DFT results

Zn5Ga2 (space group I4/mmm) | r2SCAN meta-GGA | reflectance at a wavelength of 450 nm: 87 % | reflectance at a wavelength of 550 nm: 87 % | reflectance at a wavelength of 633 nm: 88 % | reflectance at a wavelength of 650 nm: 88 %
MgSc2NbN4 (space group P2/m) | r2SCAN meta-GGA | reflectance at a wavelength of 450 nm: 29 % | reflectance at a wavelength of 550 nm: 20 % | reflectance at a wavelength of 633 nm: 16 % | reflectance at a wavelength of 650 nm: 15 %
Mg3IrCu (space group Cmcm) | r2SCAN meta-GGA | reflectance at a wavelength of 450 nm: 55 % | reflectance at a wavelength of 550 nm: 56 % | reflectance at a wavelength of 633 nm: 64 % | reflectance at a wavelength of 650 nm: 66 %
PPdSe2Y4 (space group P2/m, no. 10) | r2SCAN meta-GGA | reflectance at a wavelength of 450 nm: 34 % | reflectance at a wavelength of 550 nm: 28 % | reflectance at a wavelength of 633 nm: 19 % | reflectance at a wavelength of 650 nm: 20 %
LuTc2 Laves phase | r2SCAN meta-GGA | reflectance at a wavelength of 450 nm: 60 % | reflectance at a wavelength of 550 nm: 63 % | reflectance at a wavelength of 633 nm: 67 % | reflectance at a wavelength of 650 nm: 68 %
NiTaTe5 (space group Cmcm, no. 63) | r²SCAN+rVV10 | reflectance at a wavelength of 450 nm: 39 % | reflectance at a wavelength of 550 nm: 44 % | reflectance at a wavelength of 633 nm: 48 % | reflectance at a wavelength of 650 nm: 48 %
Ga3PtSr2 (space group P-6m2, no. 187) | r2SCAN meta-GGA | reflectance at a wavelength of 450 nm: 49 % | reflectance at a wavelength of 550 nm: 55 % | reflectance at a wavelength of 633 nm: 47 % | reflectance at a wavelength of 650 nm: 47 %
Mo2RhB2 (space group Immm) | r2SCAN meta-GGA | reflectance at a wavelength of 450 nm: 57 % | reflectance at a wavelength of 550 nm: 60 % | reflectance at a wavelength of 633 nm: 61 % | reflectance at a wavelength of 650 nm: 61 %
Ga2Pu (space group P6/mmm, no. 191) | r2SCAN meta-GGA | reflectance at a wavelength of 450 nm: 52 % | reflectance at a wavelength of 550 nm: 50 % | reflectance at a wavelength of 633 nm: 51 % | reflectance at a wavelength of 650 nm: 51 %
Cr2KO4 (space group P2/m, no. 10) | r²SCAN+U | reflectance at a wavelength of 450 nm: 12 % | reflectance at a wavelength of 550 nm: 9 % | reflectance at a wavelength of 633 nm: 7 % | reflectance at a wavelength of 650 nm: 8 %
IrMg2 (space group I4/mcm, no. 140) | r2SCAN meta-GGA | reflectance at a wavelength of 450 nm: 38 % | reflectance at a wavelength of 550 nm: 42 % | reflectance at a wavelength of 633 nm: 48 % | reflectance at a wavelength of 650 nm: 48 %
Co2MnNZn (space group P4/mmm, no. 123) | r2SCAN meta-GGA | reflectance at a wavelength of 450 nm: 39 % | reflectance at a wavelength of 550 nm: 44 % | reflectance at a wavelength of 633 nm: 50 % | reflectance at a wavelength of 650 nm: 52 %
AgPt3Y4 (space group R-3m, no. 166) | r2SCAN meta-GGA | reflectance at a wavelength of 450 nm: 32 % | reflectance at a wavelength of 550 nm: 40 % | reflectance at a wavelength of 633 nm: 50 % | reflectance at a wavelength of 650 nm: 53 %
CaCu2Sn (space group P6_3/mmc, no. 194) | r2SCAN meta-GGA | reflectance at a wavelength of 450 nm: 45 % | reflectance at a wavelength of 550 nm: 46 % | reflectance at a wavelength of 633 nm: 55 % | reflectance at a wavelength of 650 nm: 57 %
B2Cu2GaRh5 (space group P4/mbm, no. 127) | r2SCAN meta-GGA | reflectance at a wavelength of 450 nm: 50 % | reflectance at a wavelength of 550 nm: 51 % | reflectance at a wavelength of 633 nm: 51 % | reflectance at a wavelength of 650 nm: 52 %
AgCoPd2 (space group P4/mmm, no. 123) | r2SCAN meta-GGA | reflectance at a wavelength of 450 nm: 61 % | reflectance at a wavelength of 550 nm: 67 % | reflectance at a wavelength of 633 nm: 71 % | reflectance at a wavelength of 650 nm: 71 %
C2PSZr4 (space group P-6m2, no. 187) | r2SCAN meta-GGA | reflectance at a wavelength of 450 nm: 43 % | reflectance at a wavelength of 550 nm: 37 % | reflectance at a wavelength of 633 nm: 45 % | reflectance at a wavelength of 650 nm: 47 %
Au6Cu2Ga (space group P4_2/mnm, no. 136) | r2SCAN meta-GGA | reflectance at a wavelength of 450 nm: 51 % | reflectance at a wavelength of 550 nm: 61 % | reflectance at a wavelength of 633 nm: 81 % | reflectance at a wavelength of 650 nm: 83 %
AuPtRhSc (space group Pmmm, no. 47) | r2SCAN meta-GGA | reflectance at a wavelength of 450 nm: 61 % | reflectance at a wavelength of 550 nm: 61 % | reflectance at a wavelength of 633 nm: 56 % | reflectance at a wavelength of 650 nm: 56 %
As2GaS3Sc6 (space group C2/m, no. 12) | r2SCAN meta-GGA | reflectance at a wavelength of 450 nm: 33 % | reflectance at a wavelength of 550 nm: 38 % | reflectance at a wavelength of 633 nm: 40 % | reflectance at a wavelength of 650 nm: 39 %
Ag5As (space group Cmmm) | r2SCAN meta-GGA | reflectance at a wavelength of 450 nm: 56 % | reflectance at a wavelength of 550 nm: 65 % | reflectance at a wavelength of 633 nm: 67 % | reflectance at a wavelength of 650 nm: 68 %
Pd2ScZr2 (space group P4/mbm, no. 127) | r2SCAN meta-GGA | reflectance at a wavelength of 450 nm: 42 % | reflectance at a wavelength of 550 nm: 56 % | reflectance at a wavelength of 633 nm: 61 % | reflectance at a wavelength of 650 nm: 61 %
Ni5SnZn2 (space group I4/mmm, no. 139) | r2SCAN meta-GGA | reflectance at a wavelength of 450 nm: 43 % | reflectance at a wavelength of 550 nm: 54 % | reflectance at a wavelength of 633 nm: 63 % | reflectance at a wavelength of 650 nm: 64 %
GeMo6Si (space group Pm-3, no. 200) | r2SCAN meta-GGA | reflectance at a wavelength of 450 nm: 60 % | reflectance at a wavelength of 550 nm: 58 % | reflectance at a wavelength of 633 nm: 58 % | reflectance at a wavelength of 650 nm: 58 %